Computed values

According to HSE06, C5H9ON in P2_1/c, no. 14 has a theoretical minimum direct band gap of 6.13 eV.